Simulation summary

crystal  symmetry  case  theory  result
ZnN2  C2/m  -  r2SCAN meta-GGA  average nearest-neighbor distance ⟨dNN⟩ 1.589 Å; lattice parameter a 2.789 Å; cell length b 4.830 Å; conventional unit cell angle β 90.06 degrees; average Zn-site bond length (10 nearest neighbors) 2.918 Å
Cu4SiP8  I41/a  Se on P's site, site 16f at 0.09 0.14 0.37, in the growth that favours it most  r2SCAN with HSE06 band edges  energy of defect formation with the Fermi level at the gap centre 1.07 eV
YCrF6  R-3  biaxial ε∥ = -1.5%, (0001) plane  HSE06 hybrid DFT  volume 17 Å3/atom
Ba2SrWO6  Fm-3m  lattice fixed to that of Ba2CaWO6  HSEsol  frequency of the lowest Γ-point optical mode (negative values denote imaginary frequencies) -166.7 1/cm